Computed values

Compound & Symmetry & Functional & Result \\
\hline
Br$_{4}$HTl$_{3}$ & No. 31 & r2SCAN+rVV10 & unit cell volume 488.0 Å³; number of atoms in the cell 16 \\
Ni$_{9}$Si$_{2}$Zn & No. 123 & PET-OMat-S (machine-learned potential) & unit cell volume (12 atoms) 131.1 Å³; volume per atom 10.92 Å³ \\
N$_{3}$SnTa & No. 9 & r²SCAN & unit cell volume 377.2 Å³; number of formula units Z 4 \\
GeNi$_{3}$Pd$_{3}$Si$_{2}$ & No. 174 & BEEF-vdW & unit cell volume 119.5 Å³; number of atoms in the cell 9 \\
O$_{32}$PtTi$_{15}$ & No. 1 & r²SCAN & unit cell volume 517.4 Å³; number of formula units Z 1; volume per atom 10.78 Å³ \\
Ge3P4 & P63/m & PET-OMat-S (machine-learned potential) & unit cell volume 337.7 Å³; number of atoms in the cell 14 \\
InAlO & Imma & r²SCAN & unit cell volume (12 atoms) 209.5 Å³ \\
MgAgAuGeS4 & I-4 & PBEsol+D3(BJ) & unit cell volume 336.8 Å³; number of atoms in the cell 16 \\
ZnWO4 & P2/c & PET-MAD-S 1.6 (machine-learned potential) & unit cell volume (12 atoms) 131.1 Å³ \\
CFe$_{2}$Sn$_{2}$Y$_{2}$ & No. 12 & GGA-PBEsol & unit cell volume 252.6 Å³; number of formula units Z 2 \\
FeInO$_{3}$ & No. 160 & r²SCAN & unit cell volume (hexagonal axes, Z = 3) 176.2 Å³ \\
Al$_{3}$Ru$_{2}$ & No. 139 & SCAN+rVV10 & unit cell volume (Z = 2) 133.3 Å³ \\